DFT results

At the PBEsol level, a free-standing 2D crystal of SnZnSe2 (biaxial in-plane strain ε = +2.4%) (remark: doubtful) shows an electron affinity of 4.3 eV.
According to PBEsol, bismuth incorporated on the polonium sublattice (6-fold site) in RaPo3 (P4/mbm, tetragonal) (substitution level 1/24) (remark: doubtful) has a substitution energy of 0.9 eV.
At the r2SCAN + SOC level, Ag2V3TeS6 (Amm2, orthorhombic) shows a magnetic anisotropy constant of 0.11 MJ/m³ and a magnetic anisotropy energy of 0.047 meV per magnetic atom.
At the PBEsol level, K3Na6SbAs2O12 (I222, orthorhombic) shows a volume of 16 Å³ per atom.
At the r2SCAN level, the (11-1) VSbO5 surface (C2/c, monoclinic) (terminated by half a plane of Sb, with O beneath) shows a surface energy of 1.0 J/m².
According to Boltzmann equation in r2SCAN, with Ba's mass set to 40, BaGe2O5 (Cmce) (temperature: 300, mass of: Ba, mass: 40.0) has a mean lattice thermal conductivity at 300 K by the Boltzmann equation in r2SCAN, with one element's mass changed of 5.73 W/(m K), a lattice thermal conductivity in its best direction at 300 K by the Boltzmann equation in r2SCAN, with one element's mass changed of 7.65 W/(m K), a lattice thermal conductivity in its worst direction at 300 K by the Boltzmann equation in r2SCAN, with one element's mass changed of 2.73 W/(m K), a ratio of the best direction's lattice thermal conductivity to the worst's at 300 K by the Boltzmann equation in r2SCAN, with one element's mass changed of 2.80, a mean lattice thermal conductivity with one isotope of each element at 300 K by the Boltzmann equation in r2SCAN, with one element's mass changed of 5.78 W/(m K) and a mean width of the phonons, as a share of their frequency, at 300 K by the Boltzmann equation in r2SCAN, with one element's mass changed of 1.55 %.
According to r2SCAN, MoCoGa (F-43m) has an energy above hull of 86 meV/atom, a cohesive energy of 4.48 eV/atom and a density of 8.58 g/cm³.
At the r2SCAN+U level, NiVAsO6 (P-31c) (remark: has imaginary modes; without LO-TO splitting) shows a highest zone-center phonon of 745 cm⁻¹.
At the PBEsol on HSE06 bands level, electrons in HfSiO4 (I41/amd) shows a drift mobility at 300 K (a) of 9.1 cm²/(V s) and a drift mobility at 300 K (c) of 1.2 cm²/(V s).
At the r2SCAN level, TbMgNi (Cmcm, orthorhombic) (remark: metallic, and in good metals electrons carry most of the heat) shows a bulk over shear modulus of 2.12, a longitudinal sound speed of 3.92 km/s, a transverse sound speed of 2.11 km/s, a mean sound speed of 2.35 km/s, a Debye temperature of 253 K and a minimum lattice thermal conductivity of 0.59 W/(m K).
According to HSEsol+SOC, ordered Ti0.5Zr0.5Ni (Amm2, orthorhombic) (lattice fixed to that of ScZrNi2) has a density of states within about 0.2 eV of the Fermi level of 0.684 states/eV per atom and a mean Fermi velocity of 3.129 10⁵ m/s.
According to r2SCAN+U, Sr2Cu2CoAlO7 (Ima2, orthorhombic) has an energy above hull of 81 meV/atom and a density of 5.20 g/cm³.
According to r2SCAN + SOC, Y6MnSn2 (P-62m, hexagonal) has a magnetic anisotropy constant of 0.073 MJ/m³ and a magnetic anisotropy energy of 0.12 meV per magnetic atom.
At the r2SCAN level, TiNiAl (Cmcm, orthorhombic) shows a volume of 14 Å³ per atom.
According to vdW-DF-cx, Sb7Te (R3m, rhombohedral) has a magnetic moment of 0.0 μB per atom.
According to r2SCAN+U, SrV(AsO4)2 (C2/m, monoclinic) has a magnetic moment of 0.0 μB per atom.
At the r2SCAN level, BaNiCrS3 (Cmcm, orthorhombic) shows a quadrupole coupling size (Ni) of 36.2 MHz, a highest NQR line (Ni) of 18.1 MHz, a field gradient Vzz (Cr) of 1.49 ×10²¹ V/m², a field gradient's asymmetry (Cr) of 0.44, a quadrupole coupling size (Cr) of 5.40 MHz and a highest NQR line (Cr) of 2.78 MHz.
At the r2SCAN+rVV10 level, a SnSe (010) [Cmcm]/NdPdBi (100) stack shows a work of separation of 0.87 J/m², a shortest distance across of 2.57 Å and an interface dipole of -0.01 eV.
At the HSEsol level, PbFe2O4 (P1, triclinic) shows a calculated least direct gap of 4.06 eV, a density of 5.55 g/cm³ and an energy above competing phases of 67 meV/atom.
At the PET-OMAD-S+D3(BJ) (machine-learned potential) level, ordered In0.25Ga0.75N (Amm2, orthorhombic) shows a formation energy of -0.5 eV per atom.
At the r2SCAN level, YbRuIrSi2 (I-4m2) shows a unscreened plasma energy of free electrons of 3.82 eV, a least unscreened plasma energy over polarisations of 3.53 eV, a lowest plasmon of 17.76 eV, a sunlight absorbed by an opaque piece of 48 %, a daylight through a 10 nm film of 30 % and a width of hyperbolic range of 0.00 eV.
According to HSE06, La2GeTaN5 (Cmc21) has a calculated least direct gap of 1.76 eV, a calculated band gap with spin-orbit coupling of 1.44 eV and a calculated least direct gap with spin-orbit coupling of 1.75 eV.
According to r2SCAN, ordered In0.75Ga1.25O3 (Ia-3d, cubic) has a quadrupole coupling size (O) of 2.06 MHz and a highest NQR line (O) of 0.612 MHz.
At the r2SCAN level, CuAu-type LiBi shows a field gradient Vzz (Li) of -0.01 ×10²¹ V/m², a field gradient Vzz (Bi) of -53.7 ×10²¹ V/m², a field gradient's asymmetry (Bi) of 0.00, a quadrupole coupling size (Bi) of 548 MHz and a highest NQR line (Bi) of 91.4 MHz.